compound & space group & method & result \\
\hline
HfNb$_2$B$_4$ & Immm & r²SCAN & conventional cell volume (Z = 2) 150.6 Å³ \\
MgZnSn$_2$O$_6$ & R3 & GGA-PBE & conventional cell volume (hexagonal axes) 352.5 Å³; number of formula units Z 3 \\
La$_4$Co$_2$Sn$_5$ & C2/m & HSEsol & conventional cell volume (22 atoms) 550.9 Å³; volume per atom 25.04 Å³ \\
CrWI$_6$ & R3 & r2SCAN+rVV10 & conventional cell volume (hexagonal axes) 835.4 Å³; number of atoms in the cell 24 \\
Hf$_2$CN & I4$_1$/amd & r²SCAN & conventional cell volume 192.5 Å³; number of atoms in the cell 16; volume per atom 12.03 Å³ \\
CuAuRe$_2$O$_8$ & I-4 & SevenNet-l3i5 (machine-learned potential) & conventional cell volume 334.6 Å³; number of atoms in the cell 24 \\
cubic perovskite lead metastannate & - & vdW-DF-C09 & conventional cell volume 69.75 Å³; number of atoms in the cell 5 \\
BiIn$_3$Te$_6$ & R-3m & r2SCAN+rVV10 & conventional cell volume (hexagonal axes) 1039 Å³; number of formula units Z 3 \\
Pt$_4$Ge$_3$ & C2/m & GGA-PBE & conventional cell volume 246.5 Å³; number of formula units Z 2; volume per atom 17.61 Å³ \\
Ca$_3$MgO$_4$ & P4/mmm & r²SCAN & conventional cell volume 102.6 Å³; number of atoms in the cell 8 \\
K$_2$SrMgBi$_2$ & P-4m2 & GGA-PBEsol & conventional cell volume (Z = 1) 229.8 Å³ \\
HfPtAg$_2$ & I4/mmm & LAK & conventional cell volume (Z = 2) 146.8 Å³ \\
Nb$_5$SiAs$_2$ & I4/mcm & GGA-PBEsol & conventional cell volume (Z = 4) 509.8 Å³ \\
cesium magnesium fluoride & Pm-3m & GGA-PBE & conventional cell volume 77.88 Å³; number of formula units Z 1 \\
YZn$_2$Ge & Amm2 & r²SCAN & conventional cell volume 298.2 Å³; number of formula units Z 4; volume per atom 18.64 Å³ \\
wurtsalt ZnZrN$_2$ & - & r2SCAN+D4 & conventional cell volume (4 atoms) 48.72 Å³ \\